Formula  Space group  Theory  Result
hexagonal Co-Al compound Co2Al5  P6_3/mmc  MEAM (force field)  cell volume V 396.4 Å³; number of atoms in the cell 28
tetragonal Ba-Zn-Pt-Au compound BaZn2PtAu  I4mm  DFT-PBEsol  volume of the conventional unit cell 211.7 Å³; number of atoms in the cell 10; volume per atom 21.17 Å³
monoclinic scandium aluminum nitride (ScAl7N8)  Cm  DFT-r2SCAN  unit cell volume 347.8 Å³; number of formula units Z 2; volume per atom 10.87 Å³
fcc platinum  -  DFT-PBEsol  cell volume (4 atoms) 59.90 Å³
orthorhombic chromium silicide (Cr5Si)  Cmmm  DFT-r2SCAN  unit cell volume (12 atoms) 147.2 Å³; volume per atom 12.27 Å³
MoW3  Cmcm  MACE-MPA-0 (machine-learned potential)  cell volume V 254.9 Å³; number of formula units Z 4
rock salt potassium chloride  Fm-3m  DFT-PBEsol  unit cell volume (Z = 4) 243.8 Å³
trigonal rubidium sodium silver telluride (RbNaAg2Te2)  P-3m1  DFT-r2SCAN  volume of the unit cell 179.0 Å³; number of formula units Z 1; volume per atom 29.84 Å³
cubic zirconium titanium arsenide (Zr2Ti2As3)  I2_13  DFT-r2SCAN  volume of the conventional unit cell (Z = 4) 502.0 Å³; volume per atom 17.93 Å³
tetragonal Bi2Ti2Sr2OF2  I4/mmm  SevenNet-0 (machine-learned potential)  unit-cell volume 374.1 Å³; number of formula units Z 2
low quartz (silicon dioxide)  -  DFT-PBEsol  volume of the unit cell (9 atoms) 108.8 Å³; volume per atom 12.09 Å³
monoclinic scandium thallium indium sulfide (Sc6Tl2InS3)  C2/m  r²SCAN+rVV10  unit cell volume 497.5 Å³; number of formula units Z 2
orthorhombic Co-Ni-Cu-Al compound CoNiCuAl3  Amm2  HSEsol  conventional cell volume 145.2 Å³; number of atoms in the cell 12; volume per atom 12.10 Å³
trigonal Cu2AsCl  P3m1  DFT-r2SCAN  unit cell volume (Z = 1) 68.38 Å³
tetragonal Sr-Cu-Ga-Sn compound Sr2Cu4GaSn3  P-4m2  DFT-r2SCAN  cell volume 212.2 Å³; number of formula units Z 1
tetragonal rubidium selenide (RbSe2)  I4/mmm  PBE+D3  unit cell volume 219.2 Å³; number of atoms in the cell 6; volume per atom 36.54 Å³
hexagonal Li-Cu-Zn compound Li6CuZn  P-6m2  DFT-PBEsol  volume of the conventional unit cell 123.3 Å³; number of formula units Z 1
monoclinic rhodium vanadium sulfide (RhVS3)  P2_1/c  r²SCAN+rVV10  cell volume 320.0 Å³; number of atoms in the cell 20
MgRh4Al3  I41/amd  DFT-PBEsol  conventional cell volume (Z = 4) 428.4 Å³
cubic rubidium sulphide  -  PET-OMat-S (machine-learned potential)  unit cell volume 481.2 Å³; number of atoms in the cell 12; volume per atom 40.10 Å³
Ta2RuGe2  P4/mbm  r²SCAN+SOC  unit cell volume (Z = 2) 158.9 Å³
tetragonal Mg-Al compound MgAl  I4_1/amd  DFT-r2SCAN  volume of the conventional unit cell 151.2 Å³; number of formula units Z 4
2H-germanium  -  DFT-PBEsol  unit-cell volume (4 atoms) 91.83 Å³; volume per atom 22.96 Å³
Ba5PI5  C2/m  r²SCAN+rVV10  unit-cell volume 956.3 Å³; number of atoms in the cell 22; volume per atom 43.47 Å³